- CsKCoO3 (space group P21/m): HSE06 hybrid DFT unit cell volume 244.2 Å³, number of atoms in the cell 12, volume per atom 20.35 Å³